Computed values

## CaCdC2N4 (R-3m), 2 + 2 superlattice
PET-OMAD-S (machine-learned potential) results
ΔEf: -0.5 eV atom⁻¹

## orthorhombic KO2 (potassium dioxide) (Immm)
HSE06+D3 results
total magnetic moment per atom: 0.0 μB per atom

## orthorhombic Ga2Al (Cmmm)
r2SCAN results
ΔEf: 0.1 eV atom⁻¹

## Sr2Cu3Sn5 (Ibam)
r2SCAN results
volume per atom: 24 Å^3/atom

## monoclinic ordered Hf2CuAs0.5P0.5 (Pm)
r2SCAN results
remark: metallic, and in good metals electrons carry most of the heat
ratio of bulk to shear moduli (K/G): 1.68
P-wave velocity VP: 4.96 km s⁻¹
shear-wave speed cs: 2.85 km s⁻¹
average sound velocity: 3.17 km s⁻¹
Debye temperature: 368 K
minimum lattice thermal conductivity: 0.90 W/m·K

## tetragonal MgPd5Ag2 (I4/mmm)
r2SCAN results
ΔEf: -0.3 eV atom⁻¹

## orthorhombic Li2PdPb2 (Fddd)
r2SCAN results
absolute value of the nuclear quadrupole coupling constant of palladium: 5.47 MHz
highest Pd NQR frequency: 1.64 MHz
EFG Vzz (Pb): 32.4 ×10²¹ V/m²
Pb-site field-gradient asymmetry parameter: 0.84

## monoclinic AgScV2O7 (C2)
HSE06 results
computed band-gap energy: 3.3 eV